Computed values

r2SCAN+rVV10 run on Pt6Si5(001)/titanium carbide (100) interface finished: W_sep = 2.77 J m-2, shortest interfacial contact distance = 1.90 Å, interfacial contact potential = 0.573 eV
DFT-r2SCAN run on Y2MgPt3Si4 (space group P-4m2) finished: imaginary part of the interband dielectric function at 0.5 eV = 68, imaginary part of the interband dielectric function at 0.75 eV = 31, imaginary part of the interband dielectric function at 1 eV = 19, imaginary part of the interband dielectric function at 1.25 eV = 15, imaginary part of the interband dielectric function at 1.5 eV = 12, imaginary part of the interband dielectric function at 2 eV = 13
HSE06 + SOC run on PdSe6Br2 (space group P-1), negative charge carriers (e⁻) finished: maximum PF/τ at 300 K = 23 ×10¹⁰ W/(m K² s), maximum PF/τ at 600 K = 43 ×10¹⁰ W/(m K² s), maximum PF/τ at 900 K = 50 ×10¹⁰ W/(m K² s)
r2SCAN with HSE06 band edges run on Cu2CdSiSe2S2 (space group C2), N_S (remark: further charges may be stable) finished: unpaired electron number in the q = 0 state = 1, unpaired electron number in the q = -1 state = 0.00
DFT-r2SCAN run on LaIr3Ga2 (space group P6/mmm) finished: computed band gap Eg = 0.0 eV
DFT-r2SCAN run on CdSbO3 (space group R3) finished: magnetization M = 0.0 Bohr magnetons per atom
DFT-r2SCAN run on La3Ag (space group Imm2) finished: unscreened plasma frequency = 2.50 eV, root mean square (RMS) electron velocity on the Fermi surface = 2.95 ×10⁵ m/s, λ × ρ0 = 25.2 ×10⁻¹⁶ Ω m², smallest intraband plasma frequency = 2.27 eV, largest principal plasma frequency = 2.76 eV, figure of merit ρλ along the optimal transport axis = 20.4 ×10⁻¹⁶ Ω m²
DFT-r2SCAN run on Hf2TaC2N (space group P-3m1), (01-12) surface finished: surface energy σ = 1.8 J m-2
DFT-r2SCAN run on Zr7Ir3 (space group P63mc) finished: lightness (L*) = 80, a* coordinate in CIELAB color space = 0.00, b* value = 5, C* value in CIELAB color space = 5
DFT-r2SCAN run on ordered Pd3In1.5Ga0.5 (space group P2_1/m) finished: Pd–Ga nearest-neighbor distance = 2.51 Å, Pd–In nearest-neighbor distance = 2.66 Å, Pd–Pd nearest-neighbor distance = 2.79 Å
r2SCAN + SOC run on Ta2Ni3S8 (space group Pbam), valence-band holes (remark: The undoped crystal's own electrons and holes change the coefficient by 10 μV/K or more up to 10¹⁹ per cm³ at 600 K and up to 10²⁰ at 900 K, and the second set's often at heavier doping and lower temperature too. Those values, of which some even have their sign reversed, hang on the gap, and on giving electrons and holes the same relaxation time. r2SCAN usually makes a gap too narrow) finished: S at carrier concentration 1e+18 cm⁻³ and T = 900 K = -318 μV K⁻¹, S at carrier concentration 1e+19 cm⁻³ and T = 900 K = -130 μV K⁻¹, S at carrier concentration 1e+20 cm⁻³ and T = 900 K = 359 μV K⁻¹, S at carrier concentration 1e+21 cm⁻³ and T = 900 K = 204 μV K⁻¹
DFT-r2SCAN run on Pr2Pd2Pb (space group P4/mbm) finished: principal component of the electric field gradient at the palladium site = 12.0 ×10²¹ V/m², Pd-site field-gradient asymmetry parameter = 0.02, absolute value of the nuclear quadrupole coupling constant of palladium = 192 MHz, highest ν_NQR(Pd) = 57.6 MHz, principal component of the electric field gradient at the lead site = 17.4 ×10²¹ V/m², Pb-site field-gradient asymmetry parameter = 0.00
DFT-r2SCAN run on Hf4AuZn (space group P4/mmm) finished: number of electrons in occupied 5d states per Hf atom = 3.1, band center ε_5d − EF of occupied Hf states = -1.91 eV, number of electrons in occupied 5d states per Au atom = 9.5, band center ε_5d − EF of occupied Au states = -5.48 eV, number of electrons in occupied 3d states per Zn atom = 9.9, band center ε_3d − EF of occupied Zn states = -7.44 eV
r2SCAN+rVV10 run on gold(111)/ferroelectric orthorhombic zirconia(110) interface, coincidence cell 2 finished: shortest interfacial contact distance = 2.33 Å, interface dipole (ID) = 1.16 eV
DFT-r2SCAN run on Ni6Rh5Pt (space group Immm) finished: unscreened plasma frequency = 5.93 eV, root mean square (RMS) electron velocity on the Fermi surface = 4.08 ×10⁵ m/s, λ × ρ0 = 6.88 ×10⁻¹⁶ Ω m², smallest intraband plasma frequency = 5.84 eV, largest principal plasma frequency = 6.02 eV, figure of merit ρλ along the optimal transport axis = 6.71 ×10⁻¹⁶ Ω m²
DFT-HSE06 run on CeGdH2Br4 (space group P-6m2) finished: computed smallest direct gap = 3.87 eV